First-principles data

r2SCAN with HSE06 band edges run on interface between Ga3Be and alumina (remark: a learned potential made the glass; doubtful) finished: p-type Schottky barrier height = 4.413 eV
r2SCAN+rVV10 run on Na3ThPu2Se6 (sodium thorium plutonium selenide) (C2/m) finished: mean atoms-in-molecules (AIM) basin volume for Na = 9.7 Å³, mean atoms-in-molecules (AIM) basin volume for Th = 22.1 Å³, mean atoms-in-molecules (AIM) basin volume for Pu = 22.4 Å³, mean atoms-in-molecules (AIM) basin volume for Se = 37.6 Å³
r2SCAN shifted to the HSE06 gap run on GdY7O12 (I212121) finished: long-wavelength refractive index = 1.89, high-frequency dielectric constant ε_∞ = 3.59, optical constant n at 589 nm = 1.92, Δn (long-wavelength limit) = 0.000, Δn(589 nm) = 0.000, ν_d = 44
r2SCAN with HSE06 band edges run on YAlF6 (yttrium aluminum fluoride) (Fm-3m), zirconium substitutional on yttrium finished: PL FWHM (300 K, hole capture, initial charge 0) = 0.90 eV